First-principles data

Cu4CdCaO6 in Pmm2 was studied in r²SCAN, where its unit-cell volume (12 atoms) equals 143.5 Å³.
Within rev-vdW-DF2, Sn5Ge3P8 in Cm is found to have a unit cell volume of 796.4 Å³, a number of formula units Z of 2 and a volume per atom of 24.89 Å³.
V4Rb2O9 in P4_2/m was studied in r2SCAN+U, where its cell volume (Z = 2) equals 476.7 Å³.
Within GGA-PBEsol, Al2Ni5Fe in I4/mmm is found to have a unit-cell volume of 177.3 Å³ and a number of atoms in the cell of 16.
Within GGA-PBEsol, CuPbF4 in C2/m is found to have a unit-cell volume of 182.0 Å³ and a number of atoms in the cell of 12.
Within PET-OMat-S (machine-learned potential), Sn3Ge5Se2Te6 in Cm is found to have a conventional cell volume of 935.0 Å³, a number of formula units Z of 2 and a volume per atom of 29.22 Å³.
CaSmAlTiO6 in Pc was studied in B3LYP, where its volume of the unit cell equals 220.6 Å³ and its number of atoms in the cell equals 20.
SrLa2AlO in P4/mmm was studied in OFR2, where its volume of the unit cell equals 127.0 Å³ and its number of atoms in the cell equals 5.